Simulation summary

MgSnO2F2 (space group Pmma), element: Sn by r²SCAN, harmonic, at constant volume -> isochoric heat capacity at 298 K from r2SCAN harmonic lattice dynamics 116.4 J/(mol K)
NbIrSn (space group F-43m) by DFT (r2SCAN) -> lowest zone-center optical phonon frequency (negative if imaginary) 189.4 cm⁻¹, orientation-averaged linear thermal expansion coefficient α_L(300 K) 5.764 ppm/K, mean Gruneisen parameter ⟨γ⟩ (300 K) 1.663, isobaric heat capacity C_p at T = 300 K 71.19 J/(mol K), S(298.15 K) 97.77 J/(mol K)
FeRh8Pt2 (space group C2/m) by DFT (r2SCAN) -> ΔE_hull 40 meV/atom, E_coh per atom 5.47 eV atom⁻¹, DOS at the Fermi level 1.17 per eV per atom, bare Sommerfeld coefficient 30.2 mJ/(mol K²), crystal density 13.77 g/cc, formation energy E_f calculated with spin–orbit coupling (SOC) -0.059 eV atom⁻¹
Ag4ZnIn2 (space group C2/m) by DFT (r2SCAN) -> ΔE_hull 65 meV/atom, E_coh per atom 2.53 eV atom⁻¹, DOS at the Fermi level 0.27 per eV per atom, bare Sommerfeld coefficient 4.41 mJ/(mol K²), crystal density 8.97 g/cc